Calculated properties

W$_2$O$_3$Cl$_4$ (No. 12) by r²SCAN+D4 -> unit cell volume 363.8 Å³, number of formula units Z 2
FeTi$_2$Te$_3$Se (No. 8) by PET-OMat-S (machine-learned potential) -> volume of the unit cell 313.1 Å³, number of atoms in the cell 14